First-principles data

Th$_{2}$BiN$_{2}$ (#139)
functional: r2SCAN+rVV10
conventional cell volume: 230.5 Å³
number of formula units Z: 2

BiY$_{3}$O$_{3}$ (#12)
functional: GGA-PBEsol
cell volume (28 atoms): 514.6 Å³

In$_{4}$BPAs$_{4}$ (#44)
functional: HISS
conventional cell volume (20 atoms): 481.9 Å³

2H-GaP
functional: GFN1-xTB (tight binding)
unit cell volume: 90.16 Å³
number of formula units Z: 2

Ag$_{3}$Mg$_{2}$Ba (#191)
functional: GGA-PBEsol
unit cell volume: 138.7 Å³
number of formula units Z: 1

ordered In$_{0.5}$Ga$_{0.5}$P$_{0.5}$Sb$_{0.5}$ (#17)
functional: GGA-PBEsol
unit cell volume: 214.7 Å³
number of atoms in the cell: 8
volume per atom: 26.84 Å³

Nb$_{3}$C (#71)
functional: r2SCAN meta-GGA
unit cell volume (Z = 2): 123.9 Å³

AlTa$_{3}$Nb$_{2}$ (#166)
functional: PET-MAD-S 1.6 (machine-learned potential)
cell volume V (hexagonal axes, 18 atoms): 328.3 Å³

nitratine (NaNO$_{3}$) (#167)
functional: MACE-MPA-0 (machine-learned potential)
conventional cell volume (hexagonal axes, Z = 6): 398.6 Å³

ordered Ga$_{0.5}$Al$_{0.5}$ (#12)
functional: MACE-MPA-0 (machine-learned potential)
volume of the conventional unit cell (8 atoms): 138.1 Å³

In$_{3}$Rh (#136)
functional: GGA-PBEsol
unit cell volume: 346.7 Å³
number of formula units Z: 4

marcasite-type RuN$_{2}$
functional: GGA-PBEsol
unit cell volume: 52.65 Å³
number of formula units Z: 2

HgSbSe$_{2}$ (#156)
functional: GGA-PBE
volume of the unit cell (4 atoms): 140.7 Å³

Tl2WF6 (P-3m1)
functional: r2SCAN meta-GGA
volume of the conventional unit cell (9 atoms): 150.6 Å³

GeAs$_{4}$STe$_{6}$ (#164)
functional: rVV10
conventional cell volume (12 atoms): 337.9 Å³
volume per atom: 28.16 Å³

IrCrZnO$_{6}$ (#102)
functional: r2SCAN meta-GGA
cell volume V (Z = 2): 183.8 Å³
volume per atom: 10.21 Å³

Al$_{3}$BN$_{2}$Sb$_{2}$ (#156)
functional: r2SCAN+SOC
volume of the conventional unit cell (Z = 1): 133.5 Å³

fluorite-type NiSi$_{2}$
functional: CHGNet 0.3.0 (machine-learned potential)
volume of the conventional unit cell: 157.1 Å³
number of formula units Z: 4
volume per atom: 13.09 Å³

Ni$_{3}$Pt$_{3}$CoMn (#115)
functional: MACE-MPA-0 (machine-learned potential)
volume of the conventional unit cell: 105.9 Å³
number of atoms in the cell: 8

Y$_{6}$C$_{2}$N (#12)
functional: r2SCAN meta-GGA
conventional cell volume (18 atoms): 402.1 Å³
volume per atom: 22.34 Å³

Ir$_{4}$Ru (#166)
functional: GGA-PBEsol
volume of the conventional unit cell (hexagonal axes, Z = 3): 208.6 Å³
volume per atom: 13.91 Å³

Al$_{2}$Si$_{2}$S$_{3}$O$_{3}$ (#1)
functional: HSE06 hybrid DFT
unit cell volume (Z = 1): 143.5 Å³

Sn$_{2}$ZnLi (#164)
functional: GGA-PBE
volume of the conventional unit cell (4 atoms): 90.99 Å³
volume per atom: 22.75 Å³

Fe$_{2}$EuSi$_{2}$ (#139)
functional: PET-OMat-S (machine-learned potential)
conventional cell volume (10 atoms): 158.4 Å³
volume per atom: 15.84 Å³